DFT results

Calculations on tetragonal RbNa2NbO4 (space group I-42m, #121) with full matrix elements in PBEsol, on HSE06's bands yield a μn computed using full matrix elements of 21 cm² V⁻¹ s⁻¹.
Calculations on PbSb2O6-type CaSb2O6 (space group P-31m) (carriers: electrons) with full matrix elements in PBEsol, on HSE06's bands yield a μn computed using full matrix elements of 92 cm² V⁻¹ s⁻¹.
With full matrix elements in PBEsol, on HSE06's bands, we obtain for 2H-molybdenum diselenide (space group P6_3/mmc, #194) a μn computed using full matrix elements of 160 cm² V⁻¹ s⁻¹.
Calculations on columbite-type tin dioxide (carriers: electrons) with full matrix elements in PBEsol, on HSE06's bands yield a μn computed using full matrix elements of 400 cm² V⁻¹ s⁻¹.
Calculations on Ba2Pb3O8 (space group C2/m) with full matrix elements in PBEsol, on HSE06's bands yield a μn computed using full matrix elements of 87 cm² V⁻¹ s⁻¹.
Calculations on orthorhombic HgCd2SeS2 (space group Cmc2_1, #36) with full matrix elements in PBEsol, on HSE06's bands yield a μn computed using full matrix elements of 800 cm² V⁻¹ s⁻¹.